At the PBE level, intermetallic PaAl₂ [R3̄m] shows a unit cell volume (hexagonal axes) of 181.4 Å³, a number of formula units Z of 3 and a volume per atom of 20.16 Å³.
At the r2SCAN level, Mg₂BN₂Cl [C2/c] shows a unit cell volume (Z = 4) of 356.6 Å³ and a volume per atom of 14.86 Å³.
At the HSE06 level, Nb₃TiSi₂Sn₂ [P3m1] shows a unit cell volume of 149.8 Å³ and a number of formula units Z of 1.
At the MACE-MPA-0 (machine-learned potential) level, intermetallic CoNi₃ [I4/mmm] shows a unit cell volume of 87.69 Å³, a number of atoms in the cell of 8 and a volume per atom of 10.96 Å³.
At the r2SCAN level, RaHgF5 [Immm] shows a unit cell volume of 308.1 Å³ and a number of atoms in the cell of 14.
At the AM05 level, Al3B3As4Sb2 [P3m1] shows a unit cell volume of 237.4 Å³, a number of formula units Z of 1 and a volume per atom of 19.78 Å³.
According to r2SCAN, LaAl5 [P6/mmm] has a unit cell volume of 119.9 Å³ and a number of formula units Z of 1.
According to r²SCAN+U, MnO(OH) [Cmc2₁] has a unit cell volume of 149.1 Å³ and a number of atoms in the cell of 16.
According to SevenNet-l3i5 (machine-learned potential), Sn₂FeTe₂F₂ [P4̄m2] has a unit cell volume of 140.8 Å³ and a number of atoms in the cell of 7.
At the PBEsol level, MgCrO₃ (magnesium chromium oxide) [Cmcm] shows a unit cell volume of 274.0 Å³ and a number of atoms in the cell of 20.
According to LDA, ZnAgCu [P3m1] has a unit cell volume (3 atoms) of 40.54 Å³.
At the PBE+U level, MgCo₃Ge₂O₈ [P3̄m1] shows a unit cell volume (Z = 1) of 160.3 Å³.